First-principles data

Crystal  Symmetry  Method  Result
Ac3V2N6  I4/mmm  r2SCAN  avg. Bader charge (Ac) 2.02 e; avg. Bader charge (V) 1.83 e; avg. Bader charge (N) -1.62 e
YCu  Pm-3m  r2SCAN  avg. Bader charge (Y) 1.51 e; avg. Bader charge (Cu) -1.51 e
Zn2O2F4  C2/m  r2SCAN+rVV10  avg. Bader charge (Zn) 1.50 e; avg. Bader charge (O) 0.00 e; avg. Bader charge (F) -0.75 e
Ir2BaGeAs  I4mm  r2SCAN  avg. Bader charge (Ba) 1.33 e; avg. Bader charge (Ir) -0.59 e; avg. Bader charge (Ge) 0.03 e; avg. Bader charge (As) -0.18 e
C18H13NO4  P-1  r2SCAN+rVV10  avg. Bader charge (C) 0.25 e; avg. Bader charge (H) 0.12 e; avg. Bader charge (O) -1.18 e; avg. Bader charge (N) -1.29 e
Ca2CrVO6  P21/c  r2SCAN+U  avg. Bader charge (Ca) 1.61 e; avg. Bader charge (Cr) 1.91 e; avg. Bader charge (V) 2.38 e; avg. Bader charge (O) -1.25 e
matlockite-type SmOCl  -  r2SCAN  avg. Bader charge (Sm) 2.17 e; avg. Bader charge (O) -1.38 e; avg. Bader charge (Cl) -0.80 e
Nb2ScBa3O9  P-3m1  r2SCAN  avg. Bader charge (Ba) 1.57 e; avg. Bader charge (Sc) 2.05 e; avg. Bader charge (Nb) 2.67 e; avg. Bader charge (O) -1.35 e